Task: estimate the PBEsol+DMFT result for rhombohedral Y4PdNi2Zn (space group R-3m).
Answer: electronic specific heat coefficient 18.928 mJ/(mol K²)

Q: What does r²SCAN+rVV10 give for Ag6TcCl12 (space group R-3)?
A: The energy above the convex hull is 14 meV/atom, the cohesive energy of the solid is 2.93 eV/atom, the density of states at the Fermi level is 0.27 per eV per atom, the bare linear specific-heat coefficient γb is 12.0 mJ/(mol K²) and the ρ is 4.49 g/cm³.

Q: What does DFT-r2SCAN give for Ca3Pd2Sn4 (space group C2/m)?
A: The energy above the convex hull is 25 meV/atom, the cohesive energy of the solid is 3.78 eV/atom, the density of states at the Fermi level is 0.45 per eV per atom, the bare linear specific-heat coefficient γb is 9.54 mJ/(mol K²), the ρ is 5.90 g/cm³ and the ΔHf (incl. SOC) is -0.728 eV/atom.

Q: What does DFT-r2SCAN give for trigonal Ti6O (space group P-31m)?
A: The Cv (T = 50 K) is 20.3 J/(mol K), the Cv (T = 100 K) is 74.9 J/(mol K), the Cv (T = 200 K) is 132.3 J/(mol K), the Cv (T = 298 K) is 152.6 J/(mol K), the Cv (T = 600 K) is 168.7 J/(mol K) and the Cv (T = 1000 K) is 172.2 J/(mol K).

Q: What does DFT-r2SCAN give for monoclinic Y2ScHf3N6 (space group C2/m)?
A: The energy above the convex hull is 19 meV/atom, the cohesive energy of the solid is 7.01 eV/atom, the density of states at the Fermi level is 0.22 per eV per atom, the bare linear specific-heat coefficient γb is 6.2 mJ/(mol K²), the ρ is 9.37 g/cm³ and the ΔHf (incl. SOC) is -2.002 eV/atom.

Q: What does DFT-r2SCAN give for monoclinic Pd6Pt3Zn (space group P21/m)?
A: The energy above the convex hull is 14 meV/atom, the cohesive energy of the solid is 4.47 eV/atom, the density of states at the Fermi level is 1.38 per eV per atom, the bare linear specific-heat coefficient γb is 32.4 mJ/(mol K²), the ρ is 14.45 g/cm³ and the ΔHf (incl. SOC) is -0.163 eV/atom.

Q: What does DFT-r2SCAN give for hcp Re (space group P63/mmc)?
A: The phonon entropy Sph(50 K) is 3.5 J/(mol K), the phonon entropy Sph(100 K) is 13.0 J/(mol K), the phonon entropy Sph(200 K) is 27.5 J/(mol K), the phonon entropy Sph(298 K) is 36.9 J/(mol K), the phonon entropy Sph(600 K) is 54.0 J/(mol K) and the phonon entropy Sph(1000 K) is 66.6 J/(mol K).
When it is measured, the standard entropy is 8.887 cal/(mol K) (hexagonal close-packed, 298.16 K).

Task: estimate the DFT-r2SCAN result for rhombohedral Ca2Rh3In (space group R-3m).
Answer: energy above the convex hull 9 meV/atom, cohesive energy of the solid 4.34 eV/atom, density of states at the Fermi level 0.52 per eV per atom, bare linear specific-heat coefficient γb 7.32 mJ/(mol K²) and ρ 7.29 g/cm³

Task: estimate the DFT-r2SCAN result for tetragonal FePd9Sb2 (space group P4/mmm).
Answer: energy above the convex hull 38 meV/atom, cohesive energy of the solid 4.19 eV/atom, density of states at the Fermi level 0.43 per eV per atom, bare linear specific-heat coefficient γb 12.1 mJ/(mol K²), ρ 11.14 g/cm³ and ΔHf (incl. SOC) -0.295 eV/atom

Q: What does DFT-r2SCAN give for tetragonal BaIn2Sn2 (space group I4/mmm)?
A: The energy above the convex hull is 78 meV/atom, the cohesive energy of the solid is 3.06 eV/atom, the density of states at the Fermi level is 0.44 per eV per atom, the bare linear specific-heat coefficient γb is 5.20 mJ/(mol K²), the ρ is 6.29 g/cm³ and the ΔHf (incl. SOC) is -0.390 eV/atom.

Q: What does DFT-r2SCAN give for CaLaPdAg (space group F-43m)?
A: The energy above the convex hull is 66 meV/atom, the cohesive energy of the solid is 3.75 eV/atom, the density of states at the Fermi level is 0.65 per eV per atom, the bare linear specific-heat coefficient γb is 6.12 mJ/(mol K²) and the ρ is 6.61 g/cm³.

Task: estimate the DFT-r2SCAN result for Hf2Cu2Al (space group P4/mbm).
Answer: energy above the convex hull 22 meV/atom, cohesive energy of the solid 5.13 eV/atom, density of states at the Fermi level 0.49 per eV per atom, bare linear specific-heat coefficient γb 5.70 mJ/(mol K²), ρ 10.24 g/cm³ and ΔHf (incl. SOC) -0.315 eV/atom